Task: estimate the r²SCAN result for Na2In2B2P4O16(OH)2 (P21/c).
Answer: energy above the convex hull 0.0 meV/atom, cohesive energy of the solid 5.23 eV per atom and density 3.53 g/cc
Measurements on Na2In2B2P4O16(OH)2 (monoclinic) find a density of 3.513 g/cm³ (calculated from X-ray cell).

Task: estimate the r2SCAN+rVV10 result for the (100) facet of monoclinic Sn2Te5 (No. 12) (SnTe-terminated, with Te beneath, from the bulk band edges).
Answer: surface electron affinity 4.3 eV

Task: estimate the PET-OMat-S (machine-learned potential) result for tetragonal BiGaPt2Zr2 (No. 122).
Answer: polycrystalline shear modulus in the Voigt-Reuss-Hill approximation 55.79 GPa, VRH-averaged elastic modulus E 145.3 GPa, elastic stiffness coefficient c11 189.0 GPa, elastic stiffness coefficient c12 91.13 GPa, elastic stiffness coefficient c13 89.33 GPa and elastic stiffness coefficient c33 185.6 GPa

Q: What does r²SCAN give for rhombohedral Fe3MoHf2 (No. 166)?
A: The abs(m_spin) on Hf (SOC) is 0.17 μ_B and the abs(m_spin) on Fe (SOC) is 2.44 μ_B.

Q: What does r²SCAN give for hexagonal Sc5Sb3N (No. 193)?
A: The orbital-resolved DOS at EF for Sc 3d (eV⁻¹ per Sc atom) is 1.01, the orbital-resolved DOS at EF for Sb 5s (eV⁻¹ per Sb atom) is 0.006, the orbital-resolved DOS at EF for Sb 5p (eV⁻¹ per Sb atom) is 0.072 and the orbital-resolved DOS at EF for N 2p (eV⁻¹ per N atom) is 0.075.

Task: estimate the GGA-PBEsol result for orthorhombic W2B3 (No. 44).
Answer: DOS within ~0.2 eV of EF 0.262 states/eV per atom, polycrystalline shear modulus in the Voigt-Reuss-Hill approximation 239.5 GPa, VRH-averaged elastic modulus E 582.8 GPa, orientationally averaged unscreened plasma frequency 5.562 eV, directionally averaged resistivity–mean free path product 10.76 10⁻¹⁶ Ω m² and Hill-averaged Poisson ratio 0.217

Task: estimate the r²SCAN result for TiTaC2 (P63/mmc).
Answer: average volume per atom 11 Å³ per atom

Task: estimate the r2SCAN+U result for rhombohedral CoBa2B6O12 (No. 148).
Answer: O c-axis RMS displacement at 298 K 0.139 angstrom and O RMS displacement ⊥ c at 298 K 0.082 angstrom

Task: estimate the r²SCAN result for hexagonal TaInS2 (No. 187).
Answer: magnitude of CQ(Ta) 807 MHz, max. NQR freq. (Ta) 173 MHz, electric field gradient Vzz at S 1.08 ×10²¹ V/m², ηQ(S) 0.00, magnitude of CQ(S) 1.80 MHz and max. NQR freq. (S) 0.902 MHz

Task: estimate the r2SCAN with HSE06 band edges result for Mg vacancy in MgZn4S5 (P3m1) (site 1a at 0 0 0).
Answer: ZPL energy for electron capture by the -1 charge state 2.16 eV, Franck–Condon shift for electron capture at charge -1 0.36 eV, avg. phonon energy (e⁻ capture at q = -1) 43 meV, lower bound on the Huang–Rhys factor S for electron capture in charge state -1 8.5, classical ΔEb for nonradiative electron capture at charge -1 2.23 eV and emission peak energy for radiative electron capture in charge state -1 1.80 eV

Task: estimate the r²SCAN result for Mg6ZnIn3 (P21/m).
Answer: minimum magnesium–zinc bond distance d_min 2.88 angstrom and minimum magnesium–indium bond distance d_min 2.99 angstrom

Task: estimate the mBEEF result for MoCu3 (Pmmn).
Answer: DOS within ~0.2 eV of EF 0.777 states/eV per atom

Q: What does r2SCAN+rVV10 give for Ca4ScSe5 (I4/mmm) (remark: metallic, and in good metals electrons carry most of the heat)?
A: The bulk/shear modulus ratio is 1.46, the longitudinal sound velocity is 5.26 km/s, the transverse sound velocity is 3.15 km/s, the average speed of sound is 3.49 km/s, the Debye characteristic temperature is 358 K and the minimum phonon thermal conductivity is 0.76 W/m·K.

Q: What does rVV10 give for a 2D form of beta-tellurium monoiodide (2 ML)?
A: The energy of cleavage is 0.3 J m-2.

Task: estimate the r²SCAN result for Sc5CoNi2In2 (P4/mbm).
Answer: magnitude of CQ(Ni) 14.3 MHz, max. NQR freq. (Ni) 7.86 MHz, electric field gradient Vzz at In -5.10 ×10²¹ V/m², ηQ(In) 0.62, magnitude of CQ(In) 95.2 MHz and max. NQR freq. (In) 15.4 MHz

Q: What does r2SCAN+rVV10 give for C15H19NO2 (P-1)?
A: The me* (5° from [111]) is 8.8 m_e, the me* (13° from [11−1]) is 10 m_e and the me* (16° from [1−10]) is 24 m_e.

Task: estimate the r²SCAN result for Ca4AgAuN2 (Amm2).
Answer: Bader partial charge averaged over Ca sites 1.40 e, Bader partial charge averaged over Ag sites -0.67 e, Bader partial charge averaged over Au sites -0.97 e and Bader partial charge averaged over N sites -1.98 e

Q: What does r²SCAN give for cubic MnU (No. 227)?
A: The shear modulus G is 103 GPa and the Young's modulus is 229 GPa.

Q: What does r2SCAN+rVV10 shifted to the HSE06 gap give for Rb2GeTeSe2 (C2/m)?
A: The calculated absorption onset relative to the band gap is 0.48 eV, the photon energy at which the direct absorption coefficient reaches 10 μm⁻¹ is 3.12 eV, the α_direct at λ = 589 nm is 0.00 per μm and the ideal PCE at 0.5 μm absorber thickness (direct transitions only) is 11.7 %.

Task: estimate the GGA-PBEsol result for orthorhombic Ag2Ir2Ca3SrN2 (No. 51).
Answer: bulk modulus B 85 GPa

Q: What does r²SCAN give for tetragonal Cd2PuLaAs2O2 (No. 99)?
A: The formation enthalpy is -1.9 eV per atom.

Q: What does r²SCAN give for tetragonal SnGa2Rh5Ca2 (No. 127)?
A: The Re(ε) at 633 nm is -2.5 and the optical dielectric constant (imaginary part, 633 nm) is 21.

Q: What does r²SCAN give for orthorhombic AlGaMn2 (No. 47)?
A: The electric field gradient Vzz at Mn is 5.05 ×10²¹ V/m², the ηQ(Mn) is 0.05, the magnitude of CQ(Mn) is 40.3 MHz, the max. NQR freq. (Mn) is 12.1 MHz, the electric field gradient Vzz at Ga is 3.20 ×10²¹ V/m² and the ηQ(Ga) is 1.

Q: What does r²SCAN give for BaCuSi2O6 (I41/acd) (at 600 K)?
A: The lattice contribution to the thermal conductivity is 1.4 W/m·K, the lattice thermal conductivity without isotope scattering is 1.4 W/m·K, the lattice thermal conductivity of a polycrystal with 100 nm grains is 1.4 W/m·K, the thermal diffusivity of the lattice is 0.53 mm²/s, the volumetric heat capacity at constant volume is 2.61 MJ/(m³ K) and the specific-heat-weighted anharmonic phonon linewidth in percent of frequency is 7.0.

Task: estimate the r2SCAN+rVV10 result for a P63/mmc Ti3Al (0001)/Fd-3m Si (111) junction (remark: this method failed a lab check: work of separation).
Answer: W_sep 3.55 J m-2

Q: What does r2SCAN+rVV10 give for a P63/mmc Pr (0001)/P-3m1 BaMg2Sb2 (0001) junction?
A: The minimum atom–atom distance between film and substrate is 3.20 angstrom and the interface dipole barrier is 0.12 eV.

Q: What does r2SCAN+U give for triclinic RhCo3Ca6O12 (No. 2)?
A: The elastic modulus c24 is 8.9 GPa, the elastic modulus c25 is 12.3 GPa, the elastic modulus c26 is -1.5 GPa, the elastic modulus c34 is 8.6 GPa, the elastic modulus c35 is 4.3 GPa and the elastic modulus c36 is 10.8 GPa.

Task: estimate the DD-RSH-CAM result for the point defect Lu_i in orthorhombic Lu2BaO4 (No. 62) (remark: further charges may be stable).
Answer: ZPL position for hole capture by a center of charge +2 5.34 eV, relaxation energy E_rel (hole capture, initial charge +2) 0.60 eV, average vibrational quantum for hole capture by a center of charge +2 54 meV, lower limit of the Huang-Rhys parameter for hole capture at q = +2 11.1, classical barrier height Eb for nonradiative h⁺ capture at q = +2 9.33 eV and luminescence band maximum for radiative capture of a hole by the defect with charge +2 4.74 eV

Task: estimate the HSE result for triclinic LiClF (No. 2).
Answer: calculated bandgap 4.7 eV

Q: What does r²SCAN give for triclinic HfAmSrBaO6 (No. 2)?
A: The energy above the convex hull is 46 meV/atom, the cohesive energy of the solid is 6.28 eV per atom, the density is 8.13 g/cc and the energy of formation including the spin-orbit interaction is -3.365 eV per atom.

Task: estimate the TM result for cubic lead(IV) sulfide (No. 225).
Answer: formation enthalpy 0.2 eV per atom

Task: estimate the r²SCAN result for the point defect Pd_Ti in A15 IrTi3 (No. 223) (on 1 of 24 sublattice sites).
Answer: a-axis length 4.989 angstrom, average nearest-neighbor distance at the 14-coordinate dopant site 2.894 angstrom and ΔV_atom/V_atom -0.420 %